According to r2SCAN, tetragonal Ni$_3$ZnAl$_2$ [P4/mmm] has a unit cell volume of 70.08 Å³ and a number of formula units Z of 1.
At the PET-MAD-S 1.6 (machine-learned potential) level, rhombohedral RbRhS$_2$ [R$\bar{3}$m] shows a cell volume (hexagonal axes) of 252.5 Å³ and a number of atoms in the cell of 12.
At the r2SCAN level, orthorhombic LuFe$_5$Al$_7$ [Imm2] shows a volume of the conventional unit cell of 370.8 Å³ and a number of atoms in the cell of 26.
At the r²SCAN+D3(BJ) level, tetragonal Al$_4$PAs$_2$Sb [P$\bar{4}$m2] shows a volume of the conventional unit cell (8 atoms) of 187.6 Å³.